Computed values

| Compound | Symmetry | System | Theory | Remark | Result |
|---|---|---|---|---|---|
| moskvinite-(Y) (KNa2YSi6O15) | - | substitutional Mg impurity at the Y site (Mg(Y)), in the growth environment that most promotes this defect | r2SCAN with HSE06 band edges | further charges may be stable | defect formation enthalpy with the Fermi energy at midgap 0.36 eV |
| (011) Y2Co2Cu surface | #71 | terminated by half a plane of Cu, with Co beneath | r2SCAN | - | sphere-integrated magnetisation of the outermost cobalt atoms 1.58 μ_B |
| RbPbPdF6 | #74 | - | HSE06 | - | calculated Eg 3.03 eV |
| NiMo8 | #139 | - | HSE06 | - | density of electronic states g(E) within roughly 0.2 eV on either side of the Fermi level 0.594 states/eV per atom |
| PtGeS | #29 | conduction-band electrons | HSE06 + spin-orbit coupling | - | maximum power factor per unit relaxation time (PF/τ) at 300 K 8.3 ×10¹⁰ W/(m K² s); maximum power factor per unit relaxation time (PF/τ) at 600 K 25 ×10¹⁰ W/(m K² s); maximum power factor per unit relaxation time (PF/τ) at 900 K 50 ×10¹⁰ W/(m K² s) |
| TlAcTeO6 | #163 | - | r2SCAN | - | calculated Eg 2.47 eV |
| InGe2Te3 | #71 | (001)-plane biaxial strain: -1.5% | HSE06 | - | density of electronic states g(E) within roughly 0.2 eV on either side of the Fermi level 0.256 states/eV per atom |
| calcium monophosphide | #189 | conduction-band electrons | HSE06 + spin-orbit coupling | - | maximum power factor per unit relaxation time (PF/τ) at 300 K 19 ×10¹⁰ W/(m K² s); maximum power factor per unit relaxation time (PF/τ) at 600 K 58 ×10¹⁰ W/(m K² s); maximum power factor per unit relaxation time (PF/τ) at 900 K 100 ×10¹⁰ W/(m K² s) |
| SnP2Se3S3 | R3 | - | r2SCAN | - | powder SHG coefficient 49.8 pm/V; largest second-harmonic generation d coefficient for all-parallel polarisations 70.3 pm/V; Miller δ 0.189 pm/V |
| Sr2CaGeN | #123 | - | r2SCAN+rVV10 | - | stiffness matrix element C11 98.7 GPa; stiffness matrix element C12 18.5 GPa; stiffness matrix element C13 32.7 GPa; stiffness matrix element C33 108 GPa; stiffness matrix element C44 40.3 GPa; stiffness matrix element C66 29.7 GPa |
| TlSbTeO6 | #163 | - | r2SCAN | - | bulk modulus B 61 GPa |
| TiO(NO3)2 | Fdd2 | - | r2SCAN+U+rVV10 | - | volume 11.1 Å3/atom |
| (0001) BaTl2 surface | #194 | terminated by half a plane of Ba, with Tl beneath | r2SCAN | - | directionally averaged tensile surface stress 0.1 N/m |
| AgZnInTe3 | Cm | In on Zn's site | HSE06 | - | E(1+/0) - E_VBM 1.01 eV; E_CBM - E(1+/0) 0.01 eV |
| La3RuZn2 | #123 | - | OFR2 | - | formation enthalpy -0.24 eV/atom |
| ScPt6Zn | P4/mmm | - | HSE06 | - | calculated Eg 0.00 eV |